DFT results

Crystal, Theory, Modulus of rigidity (G) [GPa], Young's modulus of elasticity [GPa], Poisson's ratio ν, Density [g/cm^3], K [GPa], Elastic anisotropy index Aᵁ, experiment
hcp Er, r2SCAN meta-GGA, 31.9, 77.1, 0.21, 8.92, 44.1, 0.05, "shear modulus 29.6 GPa (hcp), Young's modulus 73.4 GPa (hcp), Poisson's ratio 0.24 (hcp), density 9.045 g/cm³ (hexagonal, 298 K), bulk modulus 41.1 GPa (measurement temperature between 1 and 300 K)"